Simulation summary

r2SCAN meta-GGA gives NaAcCr2O8 (I-4m2) a mean electron effective mass of 1.50 electron masses.